{"formula": "Bi2Te", "sg": "#164", "xc": "G₀W₀@HSE06 with spin-orbit coupling", "E_inv (G0W0, negative for inverted bands) [eV]": -0.79, "G₀W₀ margin of the topological class [eV]": 0.02, "lasting inversion energy E_inv at the G_0W_0 level [eV]": 0.00}